Calculations on ZnZrN2 in Pna21 with r2SCAN meta-GGA yield a volume of 13.6 Å³/atom. With r2SCAN meta-GGA, we obtain for Sc3HfCu4 in R-3m a volume of 16.9 Å³/atom. With r2SCAN meta-GGA, we obtain for BaZn2Ti2O7 in Imm2 a volume of 12.6 Å³/atom. Calculations on HfMn2AsP in P4/mmm with DFT (PBEsol) yield a volume of 13.6 Å³/atom. With r2SCAN meta-GGA, we obtain for Hf3Rh2Sn3 in P-62m a volume of 19.8 Å³/atom. With r2SCAN meta-GGA, we obtain for LaIrO5 in P-1 a volume of 14.7 Å³/atom. Calculations on SrY2Cl8 in P4/mmm with mBEEF yield a volume of 27.6 Å³/atom. Calculations on Sr2MgGa2As4 in C2/m with SevenNet-0 (machine-learned potential) yield a volume of 24.6 Å³/atom. With DFT (PBEsol), we obtain for Ni4AuAl3 in P4/mmm a volume of 12.2 Å³/atom. Calculations on Nb2VW3Mo6 in Immm with r2SCAN meta-GGA yield a volume of 15.8 Å³/atom. Calculations on Cd5TeS4 in I-4m2 with r²SCAN+rVV10 yield a volume of 26.8 Å³/atom. With r2SCAN meta-GGA, we obtain for InGa5B2As8 in R3m a volume of 21.2 Å³/atom.